1. CsKH2F4 (space group I422, #97): r2SCAN (remark: doubtful: the cell and its end members may not have kept one structure) mixing energy relative to KHF2 and CsHF2 in the I4/mcm structure 31.10 meV/atom